## NaGeSi5 (Pnma)
r²SCAN, from the Fermi surface results
mean intraband plasma frequency: 3.76 eV

## InBi (P4/nmm)
r²SCAN+rVV10, from the Fermi surface results
mean intraband plasma frequency: 3.59 eV